{"formula": "Rh2Te3O9", "sg": "P63/m, No. 176", "xc": "DFT-r2SCAN", "volume of the unit cell (28 atoms) [Å³]": 536.8}
{"formula": "Bi2MnS4", "sg": "R-3m, No. 166", "xc": "rev-vdW-DF2", "unit cell volume (hexagonal axes, 21 atoms) [Å³]": 491.3}
{"formula": "K2CsP", "sg": "Fm-3m, No. 225", "xc": "DFT-r2SCAN", "volume of the conventional unit cell (16 atoms) [Å³]": 535.6, "volume per atom [Å³]": 33.48}
{"formula": "NaCd2InO4", "sg": "I-42m", "xc": "DFT-r2SCAN", "volume of the unit cell (Z = 2) [Å³]": 256.2, "volume per atom [Å³]": 16.01}
{"formula": "CaF2", "sg": "Fm-3m", "xc": "PET-OMAD-S (machine-learned potential)", "unit cell volume (Z = 4) [Å³]": 159.1}
{"formula": "NaYS2", "sg": "R-3m", "xc": "DFT-r2SCAN", "cell volume V (hexagonal axes, Z = 3) [Å³]": 270.8}
{"formula": "C15 Fe2Zr", "sg": "Fd-3m, No. 227", "xc": "r²SCAN, at 300 K with vibrations", "unit cell volume (24 atoms) [Å³]": 361.2}
{"formula": "Sn3AuSb2", "sg": "Immm, No. 71", "xc": "r²SCAN+rVV10", "unit cell volume [Å³]": 308.0, "number of formula units Z": 2, "volume per atom [Å³]": 25.67}
{"formula": "Re2CoSr4O12", "sg": "R-3m, No. 166", "xc": "r²SCAN+U", "unit cell volume (hexagonal axes) [Å³]": 713.6, "number of atoms in the cell": 57, "volume per atom [Å³]": 12.52}
{"formula": "AlGa2InP2N2", "sg": "P2, No. 3", "xc": "MACE-MPA-0 (machine-learned potential)", "cell volume [Å³]": 132.7, "number of formula units Z": 1}
{"formula": "PuCs2Br4", "sg": "I4/mmm, No. 139", "xc": "r²SCAN+U", "unit-cell volume (14 atoms) [Å³]": 634.3}
{"formula": "IrAgCo", "sg": "Imm2, No. 44", "xc": "DFT-PBEsol", "volume of the conventional unit cell (6 atoms) [Å³]": 84.07}